First-principles data

1. Y<sub>3</sub>MgN (space group R-3c): DFT-r2SCAN ε<sub>2</sub>^inter(0.5 eV) 38, ε<sub>2</sub>^inter(0.75 eV) 27, ε<sub>2</sub>^inter(1 eV) 16, ε<sub>2</sub>^inter(1.25 eV) 15, ε<sub>2</sub>^inter(1.5 eV) 13, ε<sub>2</sub>^inter(2 eV) 15
2. ScFeRu (space group Imma): DFT-r2SCAN ε<sub>2</sub>^inter(3 eV) 16, ε<sub>2</sub>^inter(5 eV) 8.1
3. Pd<sub>8</sub>AlGe<sub>2</sub> (space group C2/m): DFT-r2SCAN ε<sub>2</sub>^inter(3 eV) 10, ε<sub>2</sub>^inter(5 eV) 6.5
4. Sc<sub>2</sub>RhSn (space group P4/mmm): DFT-r2SCAN ε<sub>2</sub>^inter(3 eV) 14, ε<sub>2</sub>^inter(5 eV) 11
5. Sr2MgRh4Ga3 (space group P-4m2): DFT-r2SCAN ε<sub>2</sub>^inter(3 eV) 11, ε<sub>2</sub>^inter(5 eV) 3.6
6. SrNbIr (space group P4/nmm): DFT-r2SCAN ε<sub>2</sub>^inter(0.5 eV) 23, ε<sub>2</sub>^inter(0.75 eV) 10, ε<sub>2</sub>^inter(1 eV) 9.3, ε<sub>2</sub>^inter(1.25 eV) 6.9, ε<sub>2</sub>^inter(1.5 eV) 9.2, ε<sub>2</sub>^inter(2 eV) 13
7. Mg<sub>2</sub>Au<sub>2</sub>Zn (space group Immm): DFT-r2SCAN ε<sub>2</sub>^inter(0.5 eV) 75, ε<sub>2</sub>^inter(0.75 eV) 37, ε<sub>2</sub>^inter(1 eV) 16, ε<sub>2</sub>^inter(1.25 eV) 9.1, ε<sub>2</sub>^inter(1.5 eV) 6.8, ε<sub>2</sub>^inter(2 eV) 15
8. ScInGa<sub>2</sub> (space group P4/mmm): DFT-r2SCAN ε<sub>2</sub>^inter(0.5 eV) 33, ε<sub>2</sub>^inter(0.75 eV) 14, ε<sub>2</sub>^inter(1 eV) 26, ε<sub>2</sub>^inter(1.25 eV) 40, ε<sub>2</sub>^inter(1.5 eV) 41, ε<sub>2</sub>^inter(2 eV) 34